Computed values

Sr$_2$La$_2$O$_5$ (Cmcm); r2SCAN, harmonic; lowest optical phonon at Γ (negative if imaginary) by r2SCAN: -6 cm⁻¹; highest phonon at Γ without the LO shift by r2SCAN: 513 cm⁻¹; lowest phonon among the waves that double the cell (negative if imaginary) by r2SCAN: -4 cm⁻¹; top of the phonon spectrum by r2SCAN: 514 cm⁻¹
Ca$_3$Ga$_2$N$_4$ (I4$_1$/acd); r2SCAN, harmonic; lowest optical phonon at Γ (negative if imaginary) by r2SCAN: 28 cm⁻¹; highest phonon at Γ without the LO shift by r2SCAN: 696 cm⁻¹; lowest phonon among the waves that double the cell (negative if imaginary) by r2SCAN: 11 cm⁻¹; most imaginary phonon (negative, or 0 if there is none) by r2SCAN: 0 cm⁻¹; top of the phonon spectrum by r2SCAN: 696 cm⁻¹; mean phonon frequency by r2SCAN: 322 cm⁻¹